First-principles data

CoNi3Cu2 (space group P-3m1) was studied in r²SCAN+rVV10, where its magnetic moment per formula unit equals 3.80 μB.
Within LDA (VWN), TaTiSi (space group F-43m) (remark: another spin order may be lower) is found to have a magnetic moment per formula unit of 1.98 μB.